L12 AgPt₃ (space group Pm-3m)
functional: GGA-PBE
lowest optical phonon frequency at Γ (imaginary shown as negative): 116.6 cm-1

wurtzite MgSe
functional: GGA-PBEsol
lowest optical phonon frequency at Γ (imaginary shown as negative): 53.86 cm-1
lattice thermal conductivity at 300 K, averaged over x, y and z: 16.95 W/m-K
300 K lattice thermal conductivity (LTC) transverse to the c axis: 16.03 W/m-K
lattice thermal conductivity κL along c at 300 K: 18.78 W/m-K
lattice thermal conductivity (κxx + κyy + κzz)/3 at 300 K with one isotope per element: 18.10 W/m-K

Al₂NbTi (space group I-4m2)
functional: r²SCAN
lowest optical phonon frequency at Γ (imaginary shown as negative): 178.5 cm-1

rock salt NaCl (space group Fm-3m), +1.5% biaxial strain in the (001) plane, other dimensions held
functional: optB88-vdW
lowest optical phonon frequency at Γ (imaginary shown as negative): 156.8 cm-1